Calculated properties

crystal & space group & system & theory & remark & result \\
\hline
Fe₂ThSiC & Cmcm, orthorhombic & - & r²SCAN & - & mean Bader charge (Th) 2.00 e; mean Bader charge (Fe) 0.24 e; mean Bader charge (Si) -0.82 e; mean Bader charge (C) -1.65 e \\
MgAg₂GeS₄ & P4̄2m, tetragonal & - & AFQMC on cohesion (with the RPA's size correction) & - & cohesive energy by AFQMC 3.568 eV per atom; share of the cohesive energy that comes from correlation 43 % \\
Ni₂₁Yb₂B₆ & Fm3̄m, cubic & - & r²SCAN & - & electrons per atom (filled shells, B 2p) 2.8; band centre from the Fermi level (filled shells, B 2p) -4.72 eV \\
Bi6US12 & R-3 & - & r²SCAN+rVV10 & - & nearest neighbours (U–S) 2.56 Å; nearest neighbours (Bi–S) 2.73 Å \\
a-Ge–Sb–Se (36 at.% Ge, 28 at.% Sb and 36 at.% Se) & - & - & r²SCAN with HSE06's shift & a learned potential made the glass; this method failed a lab check: Tauc gap, between like materials & calculated Tauc gap 0.447 eV \\
C₁₉H₁₁Cl₂N₃O₂S & P1̄, triclinic & - & r²SCAN+rVV10 & - & energy above hull 304 meV/atom; cohesive energy 5.29 eV/atom; density 1.65 g/cm³ \\
zinc-blende InP & F-43m & Sn on P's site & DD-RSH-CAM & further charges may be stable & emission width at 300 K (hole capture at charge -1) 0.26 eV \\
Mg2Pt2AlGa & P-6m2 & 1 + 1 superlattice & HSE & - & density of states within about 0.4 eV of the Fermi level 0.250 states/eV per atom \\
Rb2K2HgBi2 & R-3m & - & r²SCAN+rVV10 & - & mean Bader basin volume (Rb) 35.8 Å³; mean Bader basin volume (K) 28.0 Å³; mean Bader basin volume (Hg) 45.9 Å³; mean Bader basin volume (Bi) 72.9 Å³ \\
KTiC₂N₄ & P3̄m1, trigonal & - & r²SCAN & - & formation energy -0.53 eV per atom \\
AgRb₃Se₂ & R3̄c, rhombohedral & - & r²SCAN+rVV10 & - & energy above hull 1 meV/atom; cohesive energy 2.87 eV/atom; density 3.75 g/cm³ \\
VOF₂ & Cc, monoclinic & - & r²SCAN+U & - & Curie temperature 16 K; mean field temperature 121 K; Curie Weiss temperature 65 K; magnon bandwidth 128 meV; spin wave stiffness 55 meV Å²; exchange stiffness 0.15 pJ/m \\